Computed values

Formula; Theory; Remark; n-type SBH [eV]; p-type SBH [eV]
film of Pm-3m HoRh(110) on 4H SiC(10-10); r2SCAN+rVV10 with HSE06 band edges; "this method failed a lab check: a barrier's change between two metals on one substrate; 4f levels left out"; 1.69; 1.45